Formula  Symmetry  Method  Remark  Result
thortveitite-type Mg2As2O7  -  r2SCANh  -  total spin moment per formula unit 0.00 μB
Au2CoSn  P4mm  MS2  doubtful: the cell isn't fully relaxed; another spin order may be lower  net magnetic moment per formula unit 1.80 μB